Crystal & Space group & Theory & Remark & Result \\
\hline
TiV2MoO10 & P21 & r2SCANh & - & M_tot per f.u. 0.00 μB \\
Ba5Hf3Sb2O15 & C2/m & r2SCAN & - & total magnetic moment 0.00 μB/formula unit \\
ZrTiGa & P63/mmc & PBE & - & total magnetic moment 0.00 μB per formula unit \\
EuCd2P2 & P-3m1 & r2SCAN+rVV10 & - & magnetic moment per formula unit 7.0 μB \\
NiMn & P4/mmm & PBEsol & - & net magnetic moment 0.00 μB/formula unit \\
Ti3TaSn2C3 & P21/m & r2SCAN & - & total magnetic moment 0.00 μB per formula unit \\
FePtRhGe & F-43m & HISS & doubtful: the run may have ended in a false, metastable or unconverged electronic or spin state; another spin order may be lower & M_tot per f.u. 4.41 μB \\
MgCd2ZnTe4 & I-42m & r2SCAN & - & magnetic moment per formula unit 0.00 μB \\
Mn3Rh4Sb3 & P-3m1 & r2SCAN+rVV10 & - & magnetic moment per formula unit 12.74 μB \\
YSc3S6 & Ia-3 & r2SCAN & - & total magnetic moment 0.00 μB/formula unit \\
MnCoNiMg & F-43m & WC & - & total magnetic moment per formula unit 4.09 μB \\
Sc7Al & P-3m1 & r2SCAN & the magnetic order is undecided & total spin moment 1.87 μB/formula unit \\